According to r2SCAN+rVV10, Sn3MgBr8 (#21) has a mean Mg Bader volume of 6.0 Å3, a mean Sn Bader volume of 23.2 Å3 and a mean Br Bader volume of 39.5 Å3.
According to r2SCAN meta-GGA, Ag3IrSc4 (#166) has a mean Sc Bader volume of 11.3 Å3, a mean Ir Bader volume of 30.6 Å3 and a mean Ag Bader volume of 25.3 Å3.
According to r2SCAN meta-GGA, AlGa2Ag8 (#12) has a mean Ag Bader volume of 17.7 Å3, a mean Ga Bader volume of 15.6 Å3 and a mean Al Bader volume of 11.9 Å3.
According to r2SCAN meta-GGA, Sr2SeF2 (#139) has a mean Sr Bader volume of 17.6 Å3, a mean Se Bader volume of 39.5 Å3 and a mean F Bader volume of 14.2 Å3.
At the r2SCAN meta-GGA level, CsKNiC4N4 (#15) shows a mean Cs Bader volume of 39.4 Å3, a mean K Bader volume of 20.6 Å3, a mean Ni Bader volume of 13.7 Å3, a mean C Bader volume of 11.7 Å3 and a mean N Bader volume of 23.0 Å3.
According to r2SCAN meta-GGA, Sn4RuBa (#140) has a mean Ba Bader volume of 31.1 Å3, a mean Ru Bader volume of 20.9 Å3 and a mean Sn Bader volume of 29.9 Å3.
According to r2SCAN meta-GGA, GaCu2Y3 (#123) has a mean Y Bader volume of 16.8 Å3, a mean Cu Bader volume of 25.1 Å3 and a mean Ga Bader volume of 28.1 Å3.
At the r2SCAN meta-GGA level, Pt4GaGe (P4/mmm) shows a mean Pt Bader volume of 19.5 Å3, a mean Ga Bader volume of 9.7 Å3 and a mean Ge Bader volume of 10.7 Å3.
At the r2SCAN meta-GGA level, AuRh2Mg3Y3 (#189) shows a mean Y Bader volume of 16.8 Å3, a mean Mg Bader volume of 7.5 Å3, a mean Rh Bader volume of 37.8 Å3 and a mean Au Bader volume of 42.5 Å3.
According to r2SCAN+rVV10, PaY2Rb2Se6 (#12) has a mean Rb Bader volume of 29.3 Å3, a mean Y Bader volume of 15.3 Å3, a mean Pa Bader volume of 21.3 Å3 and a mean Se Bader volume of 39.4 Å3.
At the r2SCAN meta-GGA level, LaSc2Pd4Zn (R-3m) shows a mean La Bader volume of 23.6 Å3, a mean Sc Bader volume of 11.1 Å3, a mean Pd Bader volume of 24.4 Å3 and a mean Zn Bader volume of 13.0 Å3.
According to r2SCAN meta-GGA, Pd8La2As (#38) has a mean La Bader volume of 21.2 Å3, a mean Pd Bader volume of 18.5 Å3 and a mean As Bader volume of 17.6 Å3.
According to r2SCAN meta-GGA, Ti5O2 (C2/c) has a mean Ti Bader volume of 14.3 Å3 and a mean O Bader volume of 9.5 Å3.
According to r2SCAN+rVV10, LiGaCl4 (I-4) has a mean Li Bader volume of 3.6 Å3, a mean Ga Bader volume of 11.0 Å3 and a mean Cl Bader volume of 33.7 Å3.
According to r2SCAN meta-GGA, Ba2SrRhO6 (C2/m) has a mean Ba Bader volume of 23.7 Å3, a mean Sr Bader volume of 15.1 Å3, a mean Rh Bader volume of 9.4 Å3 and a mean O Bader volume of 13.9 Å3.
According to r2SCAN+U, CrVP2O8 (#1) has a mean Cr Bader volume of 8.4 Å3, a mean V Bader volume of 7.8 Å3, a mean P Bader volume of 2.8 Å3 and a mean O Bader volume of 14.6 Å3.
According to r2SCAN meta-GGA, PtNaTeO6 (#163) has a mean Na Bader volume of 8.5 Å3, a mean Pt Bader volume of 12.1 Å3, a mean Te Bader volume of 8.9 Å3 and a mean O Bader volume of 14.7 Å3.
According to r2SCAN meta-GGA, Ac2Fe2Si2C (C2/m) has a mean Ac Bader volume of 25.2 Å3, a mean Fe Bader volume of 14.4 Å3, a mean Si Bader volume of 23.6 Å3 and a mean C Bader volume of 14.2 Å3.
According to r2SCAN meta-GGA, Pt12Rh3Mo (#123) has a mean Mo Bader volume of 12.0 Å3, a mean Rh Bader volume of 13.6 Å3 and a mean Pt Bader volume of 15.6 Å3.
At the r2SCAN+U+rVV10 level, CuRb2Cl3F (#38) shows a mean Rb Bader volume of 26.3 Å3, a mean Cu Bader volume of 14.9 Å3, a mean Cl Bader volume of 31.9 Å3 and a mean F Bader volume of 16.5 Å3.
At the r2SCAN meta-GGA level, Fr2Pb2Ge2O7 (P-3m1) shows a mean Fr Bader volume of 37.3 Å3, a mean Pb Bader volume of 29.2 Å3, a mean Ge Bader volume of 8.3 Å3 and a mean O Bader volume of 17.2 Å3.
At the r2SCAN+rVV10 level, PbGeTe2 (#166) shows a mean Pb Bader volume of 27.4 Å3, a mean Ge Bader volume of 20.5 Å3 and a mean Te Bader volume of 36.2 Å3.
At the r2SCAN meta-GGA level, PdBa (#62) shows a mean Ba Bader volume of 29.3 Å3 and a mean Pd Bader volume of 31.8 Å3.
According to r2SCAN+U, NiKCl3 (#185) has a mean K Bader volume of 22.3 Å3, a mean Ni Bader volume of 10.0 Å3 and a mean Cl Bader volume of 29.5 Å3.